Calculated properties

We ran PBE+U on PrNiO3 perovskite [Pnma, orthorhombic] and found that its volume of the unit cell is 233.2 Å³ and its number of atoms in the cell is 20.

When tetragonal HfZnP [P4/nmm, tetragonal] is calculated with r2SCAN+rVV10, the volume of the unit cell (Z = 2) is 98.82 Å³.